DFT results

- tetragonal Sr-Ca-La-Co compound SrCaLa2Co [P4/mmm]: DFT (r2SCAN) ε_1 at 633 nm -0.62, imaginary part of the dielectric constant at a wavelength of 633 nm 16
- tetragonal KI2F12H [I4/mcm]: DFT (r2SCAN) mean atoms-in-molecules (AIM) basin volume for K 18.7 Å³, mean atoms-in-molecules (AIM) basin volume for H 0.9 Å³, mean atoms-in-molecules (AIM) basin volume for I 12.5 Å³, mean atoms-in-molecules (AIM) basin volume for F 16.3 Å³
- orthorhombic TiNiGe (titanium nickel germanide) [Pnma], (112) face, no spin: DFT (r2SCAN) surface energy per unit area 2.04 J m-2
- BN [F-43m], O on N's site next to a vacancy of B: DFT (r2SCAN) ε(1+/0) − E_v 0.08 eV, ε(0/1−) − E_v 1.68 eV, ε(1−/2−) − E_v 2.44 eV